DFT results

- Sr$_5$Pb$_2$S$_2$I$_{10}$ (P3m1): r²SCAN+rVV10 density ρ 4.76 g cm⁻³, cohesive energy E$_c$ 3.57 eV/atom
- Ti$_2$RuAl (P4/mmm): r2SCAN DOS near E$_F$ (about ±0.2 eV) 0.874 states/eV per atom, mean Fermi velocity ⟨v$_F$⟩ 2.401 10⁵ m/s, isotropic shear modulus μ (Hill approximation) 60.69 GPa, isotropic Young's modulus in the Voigt–Reuss–Hill (VRH) scheme 162.0 GPa, C$_{11}$ 239.0 GPa, C$_{12}$ 118.0 GPa
- TiV2I6 (P-3m1): r²SCAN+U+rVV10 ΔE$_f$ -0.85 eV/atom
- ZrSSe, ultrathin sheet, bilayer, parallel stacking, S over Zr: LDA interlayer binding energy E$_b$ of the two sheets 0.163 J m-2
- AgPbCuMn$_2$Te$_4$ (Cmc2$_1$): r2SCAN largest site-resolved magnetic moment 4.28 Bohr magnetons, saturation magnetic polarisation J$_s$ 0.00 T, energy of the lowest non-ferromagnetic order relative to the ferromagnetic state -67 meV per magnetic atom
- TlTa(BO$_3$)$_2$ (P$\bar{3}$): r2SCAN calculated band gap 3.51 eV
- Gd2Ir5SnSi2 (P4/mbm): r2SCAN ΔE$_f$ -0.83 eV/atom
- Li$_5$CuAs$_2$ (P$\bar{6}$m2): HSE06 calculated band gap 0.00 eV
- tantalum pentoxide (Ta$_2$O$_5$) (Cmmm), (010) slab, 6.6 Å thick film: HSE06@PBE calculated band gap 3.73 eV [measured: bulk Ta2O5 (phase not stated): band gap 4.2 eV (300 K)]
- K$_2$CuInCl$_6$ (Fm$\bar{3}$m): r²SCAN+rVV10 density ρ 3.15 g cm⁻³, ΔE vs. competing phases 36 meV per atom, cohesive energy E$_c$ 3.28 eV/atom
- TlInS2-II (R-3m): PBEsol density ρ 6.790 g cm⁻³, mean nearest-neighbour distance 2.769 Å, lattice constant a 3.844 Å, lattice constant c 21.97 Å, mean distance d$_{avg}$ of the 6 nearest atoms from the Tl site 3.142 Å [measured: a = 3.83, c = 22.23 Å (α-NaFeO2 type, normal conditions, quenched high-pressure phase)]
- Fe$_5$Co$_3$ (P4/mmm): r2SCAN ΔE$_f$ -0.18 eV/atom